DFT results

r2SCAN+rVV10 gives a film of Ca₂ZnN₂(001) (I4/mmm) on SrZrO₃(101) (Pnma) a work of interfacial separation of 1.52 J/m^2, a smallest cross-interface atomic separation of 2.19 Å and an interfacial dipole energy of -2.27 eV. DFT (r2SCAN) gives RbBe₂F₅ in C2, #5 a Rb 4p orbital occupancy per atom of 6.0, a rubidium 4p band centre (filled states only, valence band top at zero) of -6.12 eV, a F 2p orbital occupancy per atom of 5.6 and a fluorine 2p band centre (filled states only, valence band top at zero) of -1.70 eV. DFT (r2SCAN) gives CaLaNi₁₀ in Pmmm, #47 an electric field gradient Vzz at Ca of 2.49 ×10²¹ V/m², an EFG asymmetry parameter η at the Ca site of 0.00, a magnitude of the Ca quadrupole coupling constant of 2.46 MHz, a highest pure quadrupole resonance frequency of calcium of 0.527 MHz, an electric field gradient Vzz at La of 6.46 ×10²¹ V/m² and an EFG asymmetry parameter η at the La site of 0.07. DFT (r2SCAN) gives Sr4RhNbO8 in Cmmm a shear modulus μ of 75.2 GPa, an elastic modulus (E) of 191 GPa, a transverse contraction ratio of 0.27, a volumetric mass density of 5.69 g/cc, a bulk modulus of 141 GPa and a universal anisotropy index (5G_V/GR + KV/KR − 6) of 0.43. DFT (r2SCAN) gives Bi₁₄O₂₀(SO₄) in Cm, #8 an E(VB) − E(VB−1) of 0.00 eV. r2SCAN + SOC predicts that n-type conduction in BaZnOTe in P6₃mc, #186 has a maximum S²σ/τ at 300 K for abs(S) ≥ 100 μV/K of 5.8 ×10¹⁰ W/(m K² s) and a maximum S²σ/τ at 600 K for abs(S) ≥ 100 μV/K of 32 ×10¹⁰ W/(m K² s). hybrid DFT (HSE06) gives yttrium oxytungstate in P2₁2₁2₁, #19 a calculated band-gap energy of 5.01 eV. r2SCAN and r2SCAN+rVV10 predicts that BaAs2 in Pc has a highest polar LO phonon frequency of 246 cm⁻¹.